LDA run on BaSrCa2Zn4Ge4 in C2/m finished: conventional cell volume = 531.0 Å³, number of formula units Z = 2, volume per atom = 22.13 Å³
r²SCAN run on Mn3Ga4 in R-3m finished: unit cell volume (hexagonal axes, Z = 3) = 307.3 Å³